First-principles data

* yttrium zinc aluminum germanide Y3ZnAl3Ge2 (space group P-62m): DFT (r2SCAN) L* (CIELAB colour) 79, CIELAB a* (+ red, − green) 1, CIELAB b* -2, C* 2
* intermetallic Sc6Ag5In (space group Cmmm): DFT (r2SCAN) L* (CIELAB colour) 69, CIELAB a* (+ red, − green) 3, CIELAB b* 0.00, C* 3
* intermetallic Cu2Au3Ga (space group Cmmm): DFT (r2SCAN) L* (CIELAB colour) 84, CIELAB a* (+ red, − green) 9, CIELAB b* 11, C* 14
* intermetallic Zr4CoAg (space group P4/mcc): DFT (r2SCAN) L* (CIELAB colour) 79, CIELAB a* (+ red, − green) 2, CIELAB b* 3, C* 4